{"formula": "Cu2In2Se3S", "sg": "C2", "case": "(30-1) surface", "xc": "r²SCAN+rVV10", "surface formation energy [J/m²]": 0.62}
{"formula": "Re25Ge4(310)", "sg": "I-43m", "xc": "r2SCAN", "surface formation energy [J/m²]": 2.72}
{"formula": "Ca2Rh3Sn5(010)", "sg": "Cmc2_1", "xc": "r2SCAN", "surface formation energy [J/m²]": 0.91}
{"formula": "L-Mg2NF(001)", "case": "5.0 Å thick layer", "xc": "PBEsol", "surface formation energy [J/m²]": 0.93}
{"formula": "Hg3AsSe4Br(0001)", "sg": "P6_3mc", "xc": "r²SCAN+rVV10", "surface formation energy [J/m²]": 0.26}
{"formula": "CsK2P(10-11)", "sg": "P-3m1", "xc": "r²SCAN+rVV10", "surface formation energy [J/m²]": 0.29}
{"formula": "Mo9Se11(0001)", "sg": "P6_3/m", "case": "top layer Se, then 3 Mo, 3 Se and Mo3Se3", "xc": "r2SCAN", "surface formation energy [J/m²]": 0.60}
{"formula": "Ni5Ga2Al(110)", "sg": "Cmmm", "case": "spin-unpolarized", "xc": "r2SCAN", "surface formation energy [J/m²]": 2.08}
{"formula": "CaCoSi(001)", "sg": "P4/nmm", "case": "top layer Ca, then Si", "xc": "r²SCAN+rVV10", "surface formation energy [J/m²]": 0.54}
{"formula": "PdNiSb", "sg": "F-43m", "case": "(110) surface, 8.3 Å film", "xc": "HSE06", "remark": "doubtful: it includes the strain energy of another functional's geometry", "surface formation energy [J/m²]": 1.12}
{"formula": "Sc5ZrIn4(101)", "sg": "P4/mmm", "case": "9.7 Å thick layer", "xc": "MACE-MPA-0 (machine-learned potential)", "surface formation energy [J/m²]": 1.22}
{"formula": "NdAgCl4(110)", "sg": "P4/nbm", "xc": "r²SCAN+rVV10", "remark": "perhaps lowered by a distortion", "surface formation energy [J/m²]": 0.45}
{"formula": "ScCo3C(111)", "sg": "Pm-3m", "case": "top layer half a plane of C, then ScCo3", "xc": "r2SCAN", "surface formation energy [J/m²]": 2.31}
{"formula": "K2HfO3(10-12)", "sg": "P6_3/mcm", "xc": "r2SCAN", "surface formation energy [J/m²]": 0.70}
{"formula": "Cs4IrO4(010)", "sg": "C2/m", "case": "6.7 Å thick layer", "xc": "PBEsol", "surface formation energy [J/m²]": 0.35}
{"formula": "Tl3CdICl4", "sg": "C2/m", "case": "(110) surface", "xc": "r²SCAN+rVV10", "surface formation energy [J/m²]": 0.28}
{"formula": "Ta4SiC2(130)", "sg": "Cmcm", "xc": "r2SCAN", "surface formation energy [J/m²]": 1.91}
{"formula": "Hg3SeTe2", "sg": "Imm2", "case": "(010) surface, 13.6 Å film", "xc": "vdW-DF2", "remark": "doubtful: it includes the strain energy of another functional's geometry", "surface formation energy [J/m²]": 0.13}
{"formula": "half-Heusler TiNiSn", "sg": "F-43m", "case": "(100) surface, no spin", "xc": "r2SCAN", "surface formation energy [J/m²]": 2.04}
{"formula": "As4S3", "sg": "Pnma", "case": "(430) surface", "xc": "r²SCAN+rVV10", "surface formation energy [J/m²]": 0.17}
{"formula": "HgCd2S3(100)", "sg": "Cmc2_1", "case": "top layer CdS, then HgS", "xc": "r²SCAN+rVV10", "surface formation energy [J/m²]": 0.53}
{"formula": "Li2EuGeS4", "sg": "I-42m", "case": "(100) surface, 16.2 Å film", "xc": "PBEsol", "surface formation energy [J/m²]": 0.47}
{"formula": "La3Sn(111)", "sg": "Pm-3m", "case": "top layer La3Sn, then La3Sn", "xc": "r2SCAN", "surface formation energy [J/m²]": 0.79}
{"formula": "Tl2MgSnTe4", "sg": "I-42m", "case": "(110) surface", "xc": "r²SCAN+rVV10", "surface formation energy [J/m²]": 0.30}
{"formula": "Li3Ir2In3(0001)", "sg": "R3m", "xc": "r²SCAN+rVV10", "surface formation energy [J/m²]": 1.10}
{"formula": "MnGe2(112)", "sg": "I4/mcm", "xc": "r2SCAN", "surface formation energy [J/m²]": 1.01}
{"formula": "ScNiAs(100)", "sg": "F-43m", "case": "spin-unpolarized", "xc": "r2SCAN", "surface formation energy [J/m²]": 1.58}
{"formula": "Y3RhAl3Sn2(10-10)", "sg": "P-62m", "case": "18.6 Å thick layer", "xc": "r²SCAN+SOC", "remark": "doubtful: it includes the strain energy of another functional's geometry", "surface formation energy [J/m²]": 1.05}
{"formula": "InAs2Se6", "sg": "C2/c", "case": "(11-1) surface, ending in Se over Se and AsSe2", "xc": "r²SCAN+rVV10", "surface formation energy [J/m²]": 0.16}
{"formula": "Bi2WO6", "sg": "Aea2", "case": "(111) surface", "xc": "r2SCAN", "surface formation energy [J/m²]": 0.66}
{"formula": "ScW2Mo", "sg": "P3m1", "case": "(01-13) surface", "xc": "r2SCAN", "surface formation energy [J/m²]": 2.63}
{"formula": "TiCr2Ni9", "sg": "I4/mmm", "case": "(116) surface", "xc": "r2SCAN", "surface formation energy [J/m²]": 2.28}